With PET-OMAD-S (machine-learned potential), we obtain for Ag4AlCa5 (P4/mmm, no. 123) an arithmetic mean of the Voigt and Reuss shear moduli of 20.02 GPa, a Hill-averaged Young's modulus of 51.50 GPa, a C11 of 57.41 GPa, a C12 of 30.03 GPa, a C13 of 32.74 GPa and a C33 of 56.12 GPa.
With r²SCAN+rVV10, we obtain for P3121 IrGe4(0001) on Fm-3m K2Pt(111) a shortest interfacial contact distance of 2.36 Å and an interfacial dipole shift of 3.16 eV.
With r²SCAN+rVV10, we obtain for BiPtTe (Pmn21, no. 31) a G-modulus of 30 GPa and a Young's modulus of 81 GPa.
With r2SCAN, we obtain for Na5Gd4Si4O16F (I-4) (at 300 K) a median mean free path of heat carriers of 11 nm, a median vg (heat carriers) of 2.7 km s⁻¹ and a thermal-conductivity-weighted median phonon lifetime of 3.8 ps.
With r²SCAN+D3(BJ), we obtain for a two-dimensional (2D) nanosheet of Ga3In3Se4Te2 (Cm, no. 8) (number of layers: 1) a cleavage energy of 0.24 J/m^2.
Calculations on mobile holes (h⁺) in C3H4KN7O (P21, no. 4) with HSE06 with spin–orbit coupling (remark: The holes are so heavy that they may hop rather than move in bands, which the calculation assumes) yield a Seebeck coefficient at 300 K and a carrier concentration of 1e+18 cm⁻³ of 724 uV/K, a Seebeck coefficient at 300 K and a carrier concentration of 1e+19 cm⁻³ of 526 uV/K, a Seebeck coefficient at 300 K and a carrier concentration of 1e+20 cm⁻³ of 328 uV/K and a Seebeck coefficient at 300 K and a carrier concentration of 1e+21 cm⁻³ of 131 uV/K.
Calculations on Br2HgITl (P21/m, no. 11) with r²SCAN with spin–orbit coupling yield a magnitude of the valence-band spin splitting of 0.00 meV, a spin-splitting parameter α of the valence band of 0.00 eV Å, an energy separation of the spin-split conduction bands of 0.00 meV and a conduction-band spin-splitting coefficient α of 0.00 eV Å.
Calculations on a Te_Sb center (next to 4 In) in AlIn5P3Sb3 (Cm, no. 8) (1 out of 9) with r2SCAN yield a unit-cell parameter a of 14.40 Å, a unit-cell edge length b of 4.401 Å, a c of 12.36 Å, an average distance from the dopant site to its 4 nearest neighbors of 2.890 Å and a relative change in volume per atom of 1.014 %.
With r²SCAN+rVV10, we obtain for P42/mnm MoO2(101) grown on R-3m Bi2GeTe4(0001) a shortest interfacial contact distance of 2.83 Å.
With r2SCAN, we obtain for the (31-4) surface of Ce5C6Br3 (C2/m) (ending in 2 Ce over CeC6Br3) a magnetic moment within the atomic spheres of the uppermost Ce atoms of 0.95 μB.
Calculations on Br8Ga2InK (P-3, no. 147) with r²SCAN+rVV10 yield an electron density-of-states effective mass of 0.45 m_e, an effective density of states for electrons at T = 300 K of 7.6e+18 cm^-3, a ΔE to next CB of 0.69 eV, an effective mass of a hole (m*h) of 1.7 m_e, a m*_DOS,h of 3.8 m_e and an effective valence band density of states (300 K) of 1.9e+20 cm^-3.
With r2SCAN, we obtain for NaPd6Si4 (P-6m2, no. 187) a calculated density of 7.73 g/cm^3, a ΔE vs. competing phases of 23 meV atom⁻¹, a cohesion energy of 4.63 eV/atom and an electronic density of states at the Fermi level N(EF) of 0.27 per eV per atom.